Within DFT-r2SCAN, CsZr2N3 in I4/mmm is found to have a total spin moment per formula unit of 0.00 μB.

Within DFT-r2SCAN, Os4ZnAl6Si in P2 is found to have a total spin moment per formula unit of 0.00 μB.